Simulation summary

Task: estimate the PBEsol, quasi-harmonic to first order, at constant pressure, with the electrons' part, if any result for CuSi$_2$P$_3$ (space group Imm2).
Answer: PBEsol specific heat at constant pressure at 300 K 124.8 J/(mol K)